crystal	symmetry	theory	result
Gd3NCl6	P-1	r2SCAN+rVV10	cell volume V 488.0 Å³; number of formula units Z 2; volume per atom 24.40 Å³
zinc-blende InSb	F-43m	PBE+D4	cell volume V 279.8 Å³; number of atoms in the cell 8
Zn₆HgS₇	R3m, No. 160	Stillinger-Weber (force field)	cell volume V (hexagonal axes) 860.9 Å³; number of formula units Z 3
C₁₆H₁₄O₂S	P1̄, No. 2	r2SCAN+rVV10	cell volume V (66 atoms) 631.6 Å³
CuFr₅O₂Po	P4/mmm, No. 123	r2SCAN+rVV10	cell volume V 355.7 Å³; number of atoms in the cell 9
ZrAg₆F₁₄	C2/m, No. 12	r²SCAN	cell volume V (Z = 2) 664.0 Å³
Ge2Te	Cmcm	r2SCAN+rVV10	cell volume V (Z = 4) 333.3 Å³; volume per atom 27.77 Å³
ordered Ba₀.₅Sr₀.₅S	R3̄m, No. 166	r²SCAN	cell volume V (hexagonal axes, 12 atoms) 363.5 Å³
Sb2CrO2S3	I4/mmm	r²SCAN	cell volume V 256.5 Å³; number of formula units Z 2
ZnCdMgTeO₆	R3, No. 146	GGA-PBEsol	cell volume V (hexagonal axes, 30 atoms) 339.4 Å³; volume per atom 11.31 Å³
GeSi₃	P3m1, No. 156	PET-MAD-S 1.6 (machine-learned potential)	cell volume V 83.10 Å³; number of formula units Z 1
NbNaO₃	P4mm, No. 99	HSE	cell volume V 61.65 Å³; number of formula units Z 1
Ru₃Zr₄Ca₂O₂	I4/mmm, No. 139	r²SCAN	cell volume V (Z = 2) 365.9 Å³
LaK₂RbBr₆	R3, No. 146	MACE-MPA-0 (machine-learned potential)	cell volume V (hexagonal axes) 1309 Å³; number of atoms in the cell 30; volume per atom 43.62 Å³
MoK₂O₄	Fd3̄m, No. 227	GGA-PBE	cell volume V (Z = 8) 1019 Å³
InAlAsSb	Pmm2	GGA-PBEsol	cell volume V 116.7 Å³; number of formula units Z 1
Ga₂SbSe	P4/mmm, No. 123	GGA-PBEsol	cell volume V 86.62 Å³; number of formula units Z 1
Cu₂SbTe₂	R3̄m, No. 166	r²SCAN	cell volume V (hexagonal axes, 30 atoms) 805.2 Å³; volume per atom 26.84 Å³
Pb₃Ge₂S₃Se₂	R3m, No. 160	OFR2	cell volume V (hexagonal axes) 728.3 Å³; number of atoms in the cell 30
Ni₂SmP₂	Fmmm, No. 69	GGA-PBEsol	cell volume V 281.3 Å³; number of formula units Z 4
diamond-cubic Ge	Fd3̄m, No. 227	GFN1-xTB (tight binding)	cell volume V (8 atoms) 195.1 Å³
Ir6ZnAl5	Cmmm	r²SCAN	cell volume V (Z = 2) 321.6 Å³; volume per atom 13.40 Å³
Al₄NiPtCo₂	Amm2, No. 38	SevenNet-0 (machine-learned potential)	cell volume V 201.2 Å³; number of atoms in the cell 16
GaInTe₂	I4cm, No. 108	rev-vdW-DF2	cell volume V 481.5 Å³; number of formula units Z 4; volume per atom 30.09 Å³
MnUBa₂S₆	Fm3̄m, No. 225	SevenNet-0 (machine-learned potential)	cell volume V (40 atoms) 1000 Å³
Y5Re2O12	C2/m	r²SCAN	cell volume V 497.0 Å³; number of atoms in the cell 38
SnTi₂O₆	P4₂/mnm, No. 136	r²SCAN	cell volume V 197.3 Å³; number of atoms in the cell 18; volume per atom 10.96 Å³
Ir₂NiSi₂	P3̄m1, No. 164	r²SCAN	cell volume V (5 atoms) 66.98 Å³
3R-MoS₂	R3m, No. 160	rVV10	cell volume V (hexagonal axes) 166.2 Å³; number of formula units Z 3
SnHg4Se5	I-4	GGA-PBEsol	cell volume V (20 atoms) 605.9 Å³; volume per atom 30.29 Å³
IrW₄Ti₅	P4/mmm, No. 123	GGA-PBEsol	cell volume V 152.8 Å³; number of atoms in the cell 10
TlErSeTe	R3m, No. 160	MACE-MPA-0 (machine-learned potential)	cell volume V (hexagonal axes, 12 atoms) 383.8 Å³